DFT results

Pm<sub>2</sub>(CN<sub>2</sub>)S<sub>2</sub> (C2/m, No. 12) by r2SCAN shifted to the HSE06 gap (remark: 4f levels left out) → direct-transition absorption onset at α = 1 × 10⁴ cm⁻¹ 3.96 eV, calculated offset of the absorption onset above the band gap 0.19 eV, direct-transition absorption onset at α = 10 × 10⁴ cm⁻¹ 4.13 eV, direct contribution to the absorption coefficient at 589 nm 0.00 per μm, photovoltaic efficiency limit of a 0.5 μm film from direct optical transitions 0.1 %
Cs<sub>2</sub>(UO<sub>2</sub>)<sub>2</sub>(SeO<sub>4</sub>)<sub>3</sub> (P-42<sub>1</sub>m, No. 113) by r2SCAN shifted to the HSE06 gap → direct-transition absorption onset at α = 1 × 10⁴ cm⁻¹ 4.58 eV, calculated offset of the absorption onset above the band gap 0.06 eV, direct-transition absorption onset at α = 10 × 10⁴ cm⁻¹ 4.79 eV, direct contribution to the absorption coefficient at 589 nm 0.00 per μm, photovoltaic efficiency limit of a 0.5 μm film from direct optical transitions 0.0 %